Calculated properties

According to r2SCAN+rVV10, Cs3Sc3PaSe8 in No. 166 has an energy above hull (E_hull) of 4 meV atom⁻¹, a cohesive energy of the solid of 4.73 eV per atom, a density of 4.96 g/cm³ and a SOC-corrected formation energy of -1.833 eV per atom.
At the r²SCAN level, Zr2B in No. 63 shows a shortest B–B bond length of 1.84 angstrom and a shortest Zr–B distance of 2.51 angstrom.
At the r2SCAN+rVV10, from the optical spectrum level, Y15Bi4Mg5AsSe15 in No. 123 (wavelength: 555, thickness: 200) shows a Drude plasma energy ħω_p of 4.00 eV.
At the PET-OMat-S (machine-learned potential) level, LaNi2Si in No. 59 shows a formation enthalpy of -0.66 eV per atom.
At the MS1 level, TiCuGaAl in Pmmm (on the lattice of HfCuGaAl) shows a mean density of states in a window of roughly ±0.2 eV centred on EF of 0.481 states/eV per atom and a Fermi-surface average of vF of 4.557 10⁵ m/s.
According to r²SCAN, La2Ir4AuGe3 in No. 115 has a shortest Ir–Ge distance of 2.43 angstrom, a shortest Ir–Au distance of 2.64 angstrom and a shortest La–Ir distance of 3.19 angstrom.
At the r2SCANh level, ordered Mg0.8Cd0.2O in No. 11 shows a computed bandgap energy of 3.02 eV.
At the r²SCAN level, copper (100) in No. 225 (Cu-terminated, with Cu beneath) shows a direction-averaged surface stress (tensile positive) of 1.9 N/m.
At the r²SCAN level, NaTbO2 in R-3m shows a formation enthalpy of -3.03 eV per atom.
According to r²SCAN, Fe3Pd4 in No. 12 has a modulus of rigidity (G) of 50 GPa and a tensile modulus of 137 GPa.
At the PBE0 level, the complex formed by a Ga vacancy and Al replacing Zn in indium gallium zinc oxide in No. 10 (ordered mixed crystal) (remark: Al_Zn–v_Ga(-2) can rearrange into a lower defect; Al_Zn–v_Ga can rearrange into a lower defect) shows a metastable E(-/2-) - E_VBM of 1.78 eV.
At the r2SCAN and r2SCAN+rVV10 level, ordered In0.5Ga0.5PS4 in No. 16 (remark: signs depend on the cell's orientation) shows a r41^ion of -1.77 pm/V, a r52^ion of -0.42 pm/V and a r63^ion of -0.26 pm/V.
At the HSE06 level, C6H21BN3P in No. 9 shows a computed bandgap energy of 6.17 eV.
At the r²SCAN level, CaMg2In5 in No. 139 shows an average net Bader charge per Ca atom of 1.31 e, an average net Bader charge per Mg atom of 1.43 e and an average net Bader charge per In atom of -0.83 e.
At the r²SCAN level, SmMn6Sn6 in No. 191 shows a bulk modulus K of 62 GPa.
At the r²SCAN level, YAl7N8 in No. 8 shows a bulk modulus K of 188 GPa.
According to PBE+D3, spinel cadmium iron oxide in No. 227 has a μ_spin(Fe) of 3.60 μ_B.
At the r2SCAN+rVV10 level, In2Te in No. 164 shows a formation enthalpy of -0.27 eV per atom. In the lab, In2Te (orthorhombic, Pnnm) shows a formation enthalpy of -79.9 kJ/mol (298 K).
According to r2SCAN+rVV10, CrO2Cl2 in P21 has an energy above hull (E_hull) of 94 meV atom⁻¹, a cohesive energy of the solid of 3.75 eV per atom and a density of 2.51 g/cm³.
According to r²SCAN, Ca2ScZrAs4 in P2/m has a bare plasma frequency ωpl of 3.02 eV, an RMS Fermi velocity of 5.30 ×10⁵ m/s, a product of electrical resistivity ρ and carrier mean free path λ of 30.3 ×10⁻¹⁶ Ω m², a ħω_p,min of 2.32 eV, a maximum plasma frequency of 3.32 eV and a resistivity × MFP along the best axis of 24.9 ×10⁻¹⁶ Ω m².
At the r2SCAN+rVV10 level, EuHgGeSe4 in No. 40 shows a C11 of 63.0 GPa, a C12 of 17.0 GPa, a C13 of 28.1 GPa, a C22 of 55.8 GPa, a C23 of 28.3 GPa and a C33 of 91.8 GPa.
According to r²SCAN, La2Sc4Ge3O2 in I4/mmm has a C11 of 183 GPa, a C12 of 80.9 GPa, a C13 of 36.7 GPa, a C33 of 149 GPa, a C44 of 50.1 GPa and a C66 of 96.8 GPa.
According to r2SCAN+rVV10 with HSE06 band edges, Ga vacancy in YGaS3 in Ama2 (remark: further charges may be stable) has an E(2-/3-) - E_VBM of 2.06 eV and an E_CBM - E(2-/3-) of 0.78 eV.
According to r2SCAN+U, CoReF6 in No. 148 has an electron effective mass in the ab plane of 8.1 m0 and a c-axis electron effective mass of 20 m0.
According to r²SCAN, Ca2Rh3CuSn4 in No. 115 has a magnitude of the Cu quadrupole coupling constant of 13.0 MHz and a frequency of the uppermost Cu NQR line of 6.51 MHz.
At the r²SCAN level, LaPt2Al9 in No. 141 shows a computed Eg^SOC of 0.00 eV.
At the r²SCAN level, ordered Mg0.2Cd0.8O in No. 82 (-2.25% [001] uniaxial strain) shows a lowest ω_opt(Γ) (< 0 if imaginary) of 80.52 cm^-1.
At the r²SCAN level, ZrO2 with a CrY overlayer (remark: a learned potential made the glass; this method failed a lab check: effective work function on HfO₂) shows an EWF of 3.568 eV.
According to r²SCAN, ordered CdSn0.5Ge0.5P2 (101) in No. 82 (terminated by half a plane of P, with Cd beneath, from the bulk band edges) has a surface electron affinity of 4.41 eV.
At the r²SCAN level, Y2PdSn in Amm2 shows a mean Bader atomic volume of yttrium of 17.3 Å3, a mean Bader atomic volume of palladium of 31.7 Å3 and a mean Bader atomic volume of tin of 34.5 Å3.
At the r2SCAN+rVV10 level, CaIn2Se4 (100) in No. 70 shows a surface energy of 0.47 J/m^2.
According to r2SCAN+U, NiTi2O2(PO4)2 in No. 14 has a P rms displacement from equilibrium along a, ⟨u_a²⟩^(1/2), at 298 K of 0.060 angstrom, a u_rms(P) along b at 298 K of 0.059 angstrom, an rms displacement of P along c at 298 K of 0.066 angstrom, an O rms displacement from equilibrium along a, ⟨u_a²⟩^(1/2), at 298 K of 0.089 angstrom, a u_rms(O) along b at 298 K of 0.083 angstrom and an rms displacement of O along c at 298 K of 0.089 angstrom.